Simulation summary

C13H18N2O7 (space group P1) / r2SCAN+rVV10 / mean Bader basin volume (C) 7.2 Å³ / mean Bader basin volume (H) 5.7 Å³ / mean Bader basin volume (O) 15.7 Å³ / mean Bader basin volume (N) 12.2 Å³
SnGa2Ta5 (space group I4/mcm) / r²SCAN / mean Bader basin volume (Ta) 17.1 Å³ / mean Bader basin volume (Ga) 16.2 Å³ / mean Bader basin volume (Sn) 21.6 Å³
PtPd6Mo2 (space group C2/m) / r²SCAN / mean Bader basin volume (Mo) 13.2 Å³ / mean Bader basin volume (Pd) 15.1 Å³ / mean Bader basin volume (Pt) 17.3 Å³
WTa2Te6 (space group C2/m) / r2SCAN+rVV10 / mean Bader basin volume (Ta) 15.0 Å³ / mean Bader basin volume (W) 17.8 Å³ / mean Bader basin volume (Te) 32.4 Å³
Ca2InGa7 (space group P-4m2) / r²SCAN / mean Bader basin volume (Ca) 15.3 Å³ / mean Bader basin volume (In) 24.5 Å³ / mean Bader basin volume (Ga) 21.9 Å³
K3Ac3SnS8 (space group R-3m) / r2SCAN+rVV10 / mean Bader basin volume (K) 21.9 Å³ / mean Bader basin volume (Ac) 25.5 Å³ / mean Bader basin volume (Sn) 15.7 Å³ / mean Bader basin volume (S) 36.1 Å³
MnCuAsO6 (space group P-31c) / r2SCAN+U / mean Bader basin volume (Cu) 8.3 Å³ / mean Bader basin volume (Mn) 6.4 Å³ / mean Bader basin volume (As) 5.7 Å³ / mean Bader basin volume (O) 10.8 Å³
DyRuB2 (space group Pnma) / r²SCAN / mean Bader basin volume (Dy) 14.3 Å³ / mean Bader basin volume (Ru) 16.8 Å³ / mean Bader basin volume (B) 9.2 Å³